First-principles data

MACE-MPA-0 (machine-learned potential) gives Nb6CuAsP (P-6, #174) (remark: doubtful: the cell and its end members may not have kept one structure) a mixing energy relative to Nb6CuP2 and Nb6CuAs2 in the P-62m structure of -16.19 meV per atom.